{"compound": "K3Au3Sb2", "space_group": "No. 166", "system": "Co_Au defect", "method": "r²SCAN+rVV10 with HSE06 band edges", "(1+/0) defect level above the top of the valence band [eV]": 0.34, "(1+/0) defect level below the bottom of the conduction band [eV]": 1.05}
{"compound": "LaBiO4", "space_group": "C2/c", "system": "Mg on La's site", "method": "HSE06", "(3+/2+) defect level above the top of the valence band [eV]": 1.10, "(3+/2+) defect level below the bottom of the conduction band [eV]": 1.35, "(2+/1+) defect level above the top of the valence band [eV]": 1.15, "(2+/1+) defect level below the bottom of the conduction band [eV]": 1.30, "(1+/1-) defect level above the top of the valence band [eV]": 1.26, "(1+/1-) defect level below the bottom of the conduction band [eV]": 1.19}
{"compound": "distorted-rutile niobium dioxide", "space_group": "No. 88", "system": "H_i defect", "method": "r²SCAN with HSE06 band edges", "remark": "further charges may be stable; The perfect crystal gains by a distortion that a defect or a carrier set off in another calculation, so it is probably unstable at 0 K, and these numbers are for the undistorted form", "(1+/1-) defect level above the top of the valence band [eV]": 1.23, "(1+/1-) defect level below the bottom of the conduction band [eV]": 0.27}
{"compound": "TbErAg2Se4", "space_group": "No. 35", "system": "V_Ag defect", "method": "HSE06", "remark": "4f levels left out", "(0/1-) defect level above the top of the valence band [eV]": 0.02, "(0/1-) defect level below the bottom of the conduction band [eV]": 1.80}